| Compound | Symmetry | Functional | Result |
|---|---|---|---|
| La$_{4}$SnPSe$_{2}$ | P2/m | r2SCAN+rVV10 | G 37.9 GPa; elastic modulus 95.5 GPa; Poisson coefficient 0.26; ρ$_{calc}$ 5.97 g/cc; bulk modulus (K) 66.0 GPa; A$_{U}$ 1.3 |
| KAg$_{2}$PuCl$_{6}$ | R$\bar{3}$ | r2SCAN+rVV10 shifted to the HSE06 gap | lowest photon energy with direct absorption coefficient α$_{dir}$ ≥ 1 μm⁻¹ 4.93 eV; computed optical absorption onset relative to E$_{g}$ 1.41 eV; lowest photon energy with direct absorption coefficient α$_{dir}$ ≥ 10 μm⁻¹ 4.98 eV; direct optical absorption coefficient α at λ = 589 nm 0.00 per μm; photovoltaic efficiency limit of a 0.5 μm film from direct optical transitions 0.3 % |